Calculated properties

Compound & Symmetry & Method & Result \\
\hline
LaZrRh & P4/nmm & r²SCAN+D4 & volume of the unit cell 147.1 Å³; number of atoms in the cell 6; volume per atom 24.52 Å³ \\
Ba3ZnO & Pm-3m & r²SCAN+rVV10 & cell volume V (5 atoms) 159.8 Å³; volume per atom 31.97 Å³ \\
Cu3Au-type Pt$_{3}$Sc & - & SevenNet-0 (machine-learned potential) & unit-cell volume 64.40 Å³; number of formula units Z 1 \\
bcc Au & - & AM05 & conventional cell volume (2 atoms) 34.34 Å³ \\
Cs2CaI4 & I4/mmm & DFT (PBEsol) & unit cell volume 688.8 Å³; number of formula units Z 2 \\
intermetallic Co$_{4}$Pd & Immm & EAM (force field) & unit cell volume 120.5 Å³; number of formula units Z 2 \\
scandium indium nitride Sc$_{2}$InN$_{3}$ & C2/m & DFT-LDA & unit cell volume (Z = 4) 274.6 Å³ \\
CsRbNaAs & P63mc & r²SCAN+rVV10 & cell volume V 296.9 Å³; number of atoms in the cell 8 \\
SrPd2Zn4 & Pnma & r2SCAN meta-GGA & unit-cell volume 492.5 Å³; number of atoms in the cell 28; volume per atom 17.59 Å³ \\
IrAsTe & P213 & r2SCAN meta-GGA & volume of the conventional unit cell 238.8 Å³; number of formula units Z 4; volume per atom 19.90 Å³ \\
intermetallic Ca$_{2}$Pt$_{2}$Ga & C2/c & r2SCAN meta-GGA & cell volume (20 atoms) 421.4 Å³; volume per atom 21.07 Å³ \\
hafnium copper germanide Hf$_{3}$Cu$_{4}$Ge$_{2}$ & P-62m & r2SCAN meta-GGA & unit cell volume (9 atoms) 138.1 Å³; volume per atom 15.34 Å³ \\